Computed values

## Pd3Ti4Zn2 (P-3m1)
r2SCAN results
electron occupation of the 3d subshell per titanium atom: 3.0
EF-referenced center of mass of the occupied Ti 3d partial DOS: -1.76 eV
electron occupation of the 4d subshell per palladium atom: 9.2
EF-referenced center of mass of the occupied Pd 4d partial DOS: -3.84 eV
electron occupation of the 3d subshell per zinc atom: 9.9
EF-referenced center of mass of the occupied Zn 3d partial DOS: -7.38 eV

## Cs2F6RbY (Fm-3m)
r2SCAN results
electron occupation of the 5p subshell per cesium atom: 5.9
mean energy of the filled cesium 5p states measured from the valence band edge: -4.81 eV
electron occupation of the 4p subshell per rubidium atom: 6.0
mean energy of the filled rubidium 4p states measured from the valence band edge: -6.19 eV
electron occupation of the 4d subshell per yttrium atom: 1.0
mean energy of the filled yttrium 4d states measured from the valence band edge: -1.11 eV

## KNaAg2Se2 (P-3m1)
r2SCAN+rVV10 results
electron occupation of the 3p subshell per potassium atom: 6.0
mean energy of the filled potassium 3p states measured from the valence band edge: -14.11 eV
electron occupation of the 4d subshell per silver atom: 9.8
mean energy of the filled silver 4d states measured from the valence band edge: -4.09 eV
electron occupation of the 4p subshell per selenium atom: 5.1
mean energy of the filled selenium 4p states measured from the valence band edge: -2.60 eV

## AsGe2Sc6Te3 (C2/m)
r2SCAN results
electron occupation of the 4s subshell per arsenic atom: 1.6
EF-referenced center of mass of the occupied As 4s partial DOS: -11.37 eV
electron occupation of the 4p subshell per arsenic atom: 4.1
EF-referenced center of mass of the occupied As 4p partial DOS: -3.26 eV
electron occupation of the 5s subshell per tellurium atom: 1.7
EF-referenced center of mass of the occupied Te 5s partial DOS: -12.22 eV

## In4Pd3Pt (R-3m)
r2SCAN results
electron occupation of the 5p subshell per indium atom: 2.1
EF-referenced center of mass of the occupied In 5p partial DOS: -4.12 eV

## CoCuPtS4 (Imma)
r2SCAN results
electron occupation of the 3d subshell per copper atom: 9.7
mean energy of the filled copper 3d states measured from the valence band edge: -2.25 eV
electron occupation of the 3d subshell per cobalt atom: 7.6
mean energy of the filled cobalt 3d states measured from the valence band edge: -1.92 eV
electron occupation of the 5d subshell per platinum atom: 8.2
mean energy of the filled platinum 5d states measured from the valence band edge: -4.47 eV

## Cl6TlV (R-3)
r2SCAN+rVV10 results
electron occupation of the 6s subshell per thallium atom: 1.9
mean energy of the filled thallium 6s states measured from the valence band edge: -2.82 eV
electron occupation of the 6p subshell per thallium atom: 0.7
electron occupation of the 3d subshell per vanadium atom: 3.4
electron occupation of the 3p subshell per chlorine atom: 5.3
mean energy of the filled chlorine 3p states measured from the valence band edge: -1.87 eV

## AuPtScY (P4mm)
r2SCAN results
electron occupation of the 5d subshell per gold atom: 9.6
EF-referenced center of mass of the occupied Au 5d partial DOS: -5.17 eV

## GaO4VZn (C2/m)
r2SCAN+U results
electron occupation of the 3d subshell per vanadium atom: 3.1
mean energy of the filled vanadium 3d states measured from the valence band edge: -2.09 eV
electron occupation of the 2p subshell per oxygen atom: 5.1
mean energy of the filled oxygen 2p states measured from the valence band edge: -4.20 eV

## Ag2NdS3Tl (Pnma)
r2SCAN results
electron occupation of the 3p subshell per sulfur atom: 4.8
mean energy of the filled sulfur 3p states measured from the valence band edge: -2.49 eV

## HfNbPdZr (P4mm)
r2SCAN results
electron occupation of the 5d subshell per hafnium atom: 2.9
EF-referenced center of mass of the occupied Hf 5d partial DOS: -1.95 eV
electron occupation of the 4d subshell per zirconium atom: 3.0
EF-referenced center of mass of the occupied Zr 4d partial DOS: -1.80 eV
electron occupation of the 4d subshell per niobium atom: 4.4
EF-referenced center of mass of the occupied Nb 4d partial DOS: -1.45 eV

## GeMg2SnSr (I4mm)
r2SCAN results
electron occupation of the 4p subshell per germanium atom: 4.0
EF-referenced center of mass of the occupied Ge 4p partial DOS: -2.63 eV